Calculations on PrPd7B (space group P4/nmm) with r2SCAN+rVV10 (remark: 4f moments left out) yield a net magnetic moment μ of 0.00 μB/atom.